First-principles data

Calculations on perovskite KNiF3 (Pm-3m) with HSE06 yield a modulus of elasticity in shear (isotropic) of 43.6 GPa, an effective isotropic Young modulus Y of 111 GPa, an isotropic Poisson's ratio of 0.273, an elastic constant C11 of 152 GPa, an elastic constant C12 of 46.2 GPa and an elastic constant C13 of 46.2 GPa. When KNiF3 (Pm-3m) is measured, the shear modulus is 45.6 GPa (perovskite, 298 K, Hill average of measured single-crystal constants, ultrasonic pulse) and the Poisson's ratio is 0.273 (cubic perovskite, 298 K, Hill average of measured single-crystal elastic constants, ultrasonic pulse).
With r2SCAN shifted to the HSE06 gap, we obtain for HgV2O6 (Pbca) a photon energy at which the direct absorption coefficient reaches 1 μm⁻¹ of 3.45 eV, a theoretical onset energy in excess of the band gap Eg of 0.06 eV, a photon energy at which the direct absorption coefficient reaches 10 μm⁻¹ of 3.77 eV, an α_direct at λ = 589 nm of 0.00 per μm and an ideal solar cell efficiency for a 0.5 μm thick absorber with direct absorption only of 1.5 %.
With HSE06 + SOC, we obtain for holes in AuP (Imma) a thermoelectric power at 900 K and a carrier density of 1e+18 cm⁻³ of 732 uV/K, a thermoelectric power at 900 K and a carrier density of 1e+19 cm⁻³ of 560 uV/K, a thermoelectric power at 900 K and a carrier density of 1e+20 cm⁻³ of 362 uV/K and a thermoelectric power at 900 K and a carrier density of 1e+21 cm⁻³ of 166 uV/K.
With r2SCAN, we obtain for Sr2Pd6Sb (C2/m) a bare intraband plasma frequency ħω_p of 3.73 eV, a lowest principal unscreened plasma frequency of 3.25 eV, a plasmonic quality factor −ε1/ε2 at 633 nm of 0.28, a percentage of solar radiation absorbed by an opaque slab of 43 %, a luminous transmittance of a 10 nm thick film of 36 % and a width of the hyperbolic frequency range of 0.00 eV.
With r2SCAN, we obtain for Tl2W2O7 (P21/c) an O 2p PDOS per atom integrated over occupied states of 4.8 and an occupied O 2p band center relative to the valence band maximum of -3.02 eV.
Calculations on a (010)-oriented film of TiNiCu2 (around 8 Å in thickness, indices relative to the ordered structure's axes) with mBEEF yield a WF of 4.13 eV.
Calculations on Zr2Fe21B6 (Fm-3m) with r2SCAN yield a local magnetic moment on Zr of -0.53 Bohr magnetons and a local magnetic moment on B of -0.21 Bohr magnetons.
Calculations on Li3Sr2TaN4 (Pnnm) with r2SCAN yield a wavenumber of the most intense infrared band of 617 cm^-1, an intensity of the strongest IR band of 1676 km/mol, a combined IR intensity of all vibrational modes of 8071 km/mol and a maximum polar LO phonon wavenumber of 823 cm^-1.
Calculations on amorphous Al0.73Zr0.27Ox with r2SCAN+rVV10 (remark: a learned potential made the glass) yield a high-frequency dielectric constant ε∞ of 3.42 and a total static dielectric constant of 13.0.
With r2SCAN shifted to the HSE06 gap, we obtain for CaB2TeO6 (R-3) a static index of refraction (electronic only) of 2.02, a high-frequency relative permittivity of 4.07, an index of refraction at 589 nm of 2.09, a static electronic birefringence of 0.125, a birefringence value (Δn) at λ = 589 nm of 0.152 and an Abbe coefficient of 20.
Calculations on V2MoSe4S2 (P3m1) with r2SCAN+rVV10 yield a volume per atom of 20.2 A^3/atom.
With r2SCAN, we obtain for Ba2Pd6SnB (R-3m) a real part of the dielectric function at 633 nm of 1.8 and an imaginary dielectric function ε2(633 nm) of 20.
With r2SCAN+U, we obtain for CrSnF5 (Immm) an effective hole mass along the crystallographic c axis of 0.74 mₑ, an a-axis hole effective mass of 1.2 mₑ and a hole effective mass along the b axis of 6.4 mₑ.
With r2SCAN+rVV10, we obtain for Ba3Se2S (P-3m1) (600 K) a lattice thermal conductivity along the a axis within a single 100 nm grain of 2.0 W m⁻¹ K⁻¹, a b-axis lattice thermal conductivity of a single 100 nm grain of 2.0 W m⁻¹ K⁻¹ and a c-axis lattice thermal conductivity of a single 100 nm grain of 1.9 W m⁻¹ K⁻¹.
Calculations on Ta2Co7 (C2/m) with rMS-RPBEl (remark: doubtful: it includes the strain energy of another functional's geometry) yield a formation energy from the elements of -0.17 eV atom⁻¹.
Calculations on Zr6IrCu5 (Cmmm) with r2SCAN yield an average Bader volume per Zr atom of 15.1 Å3, an average Bader volume per Ir atom of 26.2 Å3 and an average Bader volume per Cu atom of 18.4 Å3.
With PET-OMat-S (machine-learned potential), we obtain for wolframite-type InNbO4 (under uniaxial strain of +1.5% in the [010] direction, other dimensions fixed) a strain energy of 1.905 meV per atom and a σ (uniaxial, tension positive) of 3.159 GPa.
With r2SCAN, we obtain for YPdAl4Ge2 (R-3m) an elastic shear modulus of 55.6 GPa, a modulus of elasticity of 139 GPa, a ν of 0.25, a mass density of 4.80 g/cm³, an inverse volume compressibility of 91.7 GPa and an elastic anisotropy (universal index) of 0.23.
Calculations on Au3Al (Pmmn) with r2SCAN yield a real part of the dielectric function at 633 nm of -11 and an imaginary dielectric function ε2(633 nm) of 7.1.
Calculations on TiMnCoRh (F-43m) with r2SCAN + SOC yield a mL(Ti) with spins along the a direction of -0.010 Bohr magnetons, a mL(Mn) with spins along the a direction of 0.008 Bohr magnetons, a mL(Co) with spins along the a direction of 0.041 Bohr magnetons and a mL(Rh) with spins along the a direction of 0.020 Bohr magnetons.
With HSE06 + SOC, we obtain for the Ge0.5625Si0.4375/silicon heterojunction, strained to Si (001) a conduction band offset (Si relative to Ge0.5625Si0.4375) of -0.196 eV, a valence band offset (Ge0.5625Si0.4375 relative to Si) of 0.586 eV, a theoretical bandgap of Ge0.5625Si0.4375 of 0.733 eV and a theoretical bandgap of Si of 1.12 eV.
With HSE06, we obtain for SrSb2S4 (Cc) a theoretical band-gap energy of 2.29 eV.
Calculations on amorphous C76Si14O10 at 2.637 g/cm³ with r2SCAN+rVV10 (remark: a learned potential made the glass; this method failed its lab check; its conductivities tend to be low) yield a κAF(300 K) of 1.45 W m⁻¹ K⁻¹ and a thermal diffusivity coefficient at 300 K of 0.747 mm²/s.
Calculations on GeH2SI2 (Cmc21) with HSE06 yield a theoretical band-gap energy of 1.98 eV.
Calculations on MgMn3O4 (P63mc) with r2SCAN+U yield a magnetisation μ₀M with spins free to rotate of 0.00 T and a net moment per magnetic atom from an unconstrained noncollinear calculation of 0.00 Bohr magnetons.
With r2SCAN+rVV10 shifted to the HSE06 gap, we obtain for Na2PbPaCl8 (P2/m) a photon energy at which the direct absorption coefficient reaches 1 μm⁻¹ of 4.68 eV, a theoretical onset energy in excess of the band gap Eg of 1.30 eV, a photon energy at which the direct absorption coefficient reaches 10 μm⁻¹ of 6.33 eV, an α_direct at λ = 589 nm of 0.00 per μm and an ideal solar cell efficiency for a 0.5 μm thick absorber with direct absorption only of 0.1 %.
Calculations on Ru3CoPtNi (P4mm) with WC yield a theoretical band-gap energy of 0.00 eV.
With PBEsol, we obtain for CaPb2Hf3O9 (Cmmm) (under 4.5 GPa pressure) a theoretical band-gap energy of 3.00 eV.
With r2SCAN+rVV10 and r2SCAN, we obtain for BaPdS2 (Cmcm) an average electronic contribution to the dielectric constant of 7.04.
Calculations on Li2GeF6 (P321) with r2SCAN yield an average self-force constant of Li of 48 N/m, an average self-force constant of Ge of 624 N/m and an average self-force constant of F of 161 N/m.
With r2SCAN + SOC, we obtain for V2Fe2Co (Cmcm) a net spin magnetization of 0.85 T.
Calculations on molybdenum disulfide monolayer supported on nickel(111) with r2SCAN+rVV10 yield an unrelaxed W_sep of 1.430 J m⁻², an equilibrium interlayer distance deq of 2.078 Å, a work function Φ of the contact of 5.031 eV and a vacuum level with the sheet relative to that without it of -0.082 eV.